Computed values

Compound  Space group  Functional  Result
Ni7Ta  P-6m2  DFT (PBEsol)  volume of the conventional unit cell 89.22 Å³; number of atoms in the cell 8
antifluorite Mg2Ge  -  r²SCAN+rVV10  volume of the conventional unit cell 256.3 Å³; number of atoms in the cell 12; volume per atom 21.36 Å³
NaCl-type ZrS  -  DFT (PBEsol)  unit cell volume (8 atoms) 137.9 Å³
Sn4CuAuPd4  Pm  DFT (r2SCAN)  unit cell volume 189.4 Å³; number of atoms in the cell 10
RhCaAs  P-6m2  SevenNet-l3i5 (machine-learned potential)  cell volume (Z = 1) 63.61 Å³
Hf2N2Se  P-3m1  vdW-DF3-opt1  unit cell volume (5 atoms) 74.22 Å³
Pd5Ag4Al  Cmmm  DFT (r2SCAN)  unit cell volume 313.8 Å³; number of formula units Z 2
SrLiN  P4/mmm  r²SCAN+rVV10  unit cell volume (Z = 1) 54.90 Å³
B2 ZnTi  -  CHGNet 0.3.0 (machine-learned potential)  unit-cell volume (2 atoms) 31.23 Å³
ZnLiCsO2  P3m1  PET-OMAD-S (machine-learned potential)  unit-cell volume (Z = 1) 71.96 Å³; volume per atom 14.39 Å³
MoTiGe2Si2  Amm2  HSE03  volume of the unit cell 173.2 Å³; number of atoms in the cell 12
Co2SnGe  P21/c  MACE-MPA-0 (machine-learned potential)  volume of the conventional unit cell 240.2 Å³; number of formula units Z 4; volume per atom 15.01 Å³